DFT results

Q: What does r2SCAN with the gap of HSE06, with independent particles give for 1T-hafnium disulfide in P-3m1?
A: The largest principal refractive index in the long-wavelength limit is 2.94 and the oscillator energy in the single-oscillator model of refractive index dispersion is 4.6 eV.